{"compound": "LiCuPaTe3", "space_group": "Cmcm", "method": "r2SCAN+rVV10", "calculated band gap [eV]": 0.23}
{"compound": "MgZnO2", "space_group": "Cm", "system": "+1.6% biaxial strain in the (001) plane, other dimensions held", "method": "PBEsol", "calculated band gap [eV]": 1.70, "measured": "Mg0.5Zn0.5O (alloy): band gap = 4.5 eV (film, metastable solid solution)"}